Calculated properties

| compound | symmetry | system | theory | remark | result |
|---|---|---|---|---|---|
| Ca3Ge5O14Zn | P321 | - | DFT-r2SCAN | without LO-TO splitting | highest zone-center phonon 837 cm⁻¹ |
| PdSe | P63/mmc | - | DFT-r2SCAN | - | reflectance (450 nm) 57 %; reflectance (550 nm) 78 %; reflectance (633 nm) 77 %; reflectance (650 nm) 76 % |
| InAlSb2 | P-4m2 | Mg on In's site | DD-RSH-CAM | - | transition level above valence band (0/-1) 0.03 eV; transition level below conduction band (0/-1) 1.32 eV |
| C16H12K2O6 | P21/c | Cl on O's site, site 4e at 0.08 0.66 0.32 | r2SCAN+rVV10 with HSE06 band edges | - | zero phonon line (hole capture at charge 0) 2.67 eV; relaxation energy (hole capture at charge 0) 0.46 eV; mean phonon energy (hole capture at charge 0) 121 meV; emission peak if radiative (hole capture at charge 0) 2.21 eV; emission width at 300 K (hole capture at charge 0) 0.56 eV |
| monoclinic zirconia | - | fluorine–gallium complex (F(i)–Ga(Zr)) | DFT-r2SCAN | Ga_Zr–F_i(+1) can rearrange into a lower defect; a lower state of Ga_Zr–F_i(+1) may be missing; F_i(+1) can rearrange into a lower defect; F_i can rearrange into a lower defect | binding energy (positive if they attract) (Ga_Zr(0) + F_i(+1) → Ga_Zr–F_i(+1)) 1.89 eV |
| BrClFGeH3 | Pnma | - | PET-MAD-S 1.6+D3(BJ) (machine-learned potential) | - | formation energy -0.44 eV per atom |
| intermetallic Zr2Rh5Ir | Pbam | - | DFT-r2SCAN | - | field gradient Vzz (Zr) 0.63 ×10²¹ V/m²; field gradient's asymmetry (Zr) 0.09; quadrupole coupling size (Zr) 2.66 MHz; highest NQR line (Zr) 0.797 MHz |
| AlCNSi | P3m1 | - | the RPA on formation and cohesion (on r2SCAN's orbitals) | - | cohesive energy by the RPA 5.83 eV per atom; formation energy by the RPA -0.94 eV per atom |
| intermetallic MnCo3Al2 | P4/mmm | - | DFT-r2SCAN | - | shear modulus 124 GPa; Young's modulus 304 GPa |
| C3Nb2Sc4Si3 | C2/c | - | DFT-r2SCAN | - | nearest neighbours (Nb–C) 2.13 Å; nearest neighbours (Sc–C) 2.30 Å; nearest neighbours (Si–Si) 2.56 Å |
| rubidium scandium vanadium bromide (RbScVBr6) | P-31c | - | r2SCAN+U+rVV10 | - | magnetisation 0.11 T |
| indium chromium fluoride (InCrF3) | P-1 | - | r2SCAN+U+rVV10 | - | shear modulus 13.1 GPa; Young's modulus 33.4 GPa; Poisson ratio 0.28; density 4.80 g/cm³; hydrostatic bulk modulus 21.7 GPa; universal anisotropy index 5.0 |